Task: estimate the r2SCAN+rVV10 result for hexagonal InN(10-10) covered by hexagonal BN(0001).
Answer: work per unit area to separate the interface into two free surfaces 0.508 J/m2, shortest interfacial contact distance 1.68 Å and interfacial dipole energy 0.272 eV

Task: estimate the r2SCAN+rVV10 result for SnSe(100) [Pnma] covered by marcasite-type CuSe2(010) (remark: this method failed a lab check: work of separation).
Answer: work per unit area to separate the interface into two free surfaces 0.374 J/m2

Q: What does r2SCAN+rVV10 give for cubic CeO2(111) covered by fcc Cu(111) (remark: this method failed a lab check: work of separation)?
A: The work per unit area to separate the interface into two free surfaces is 1.26 J/m2.

Task: estimate the r2SCAN+rVV10 result for rhombohedral perovskite-structured LaAlO3(10−10) covered by Pb(001) (remark: this method failed a lab check: a work of adhesion's change between two substrates).
Answer: reversible work per unit area to separate the interface into two free surfaces 0.48 J/m2, work of adhesion W_ad (at most 2γ_metal) 0.48 J/m2 and θ_c 88 degrees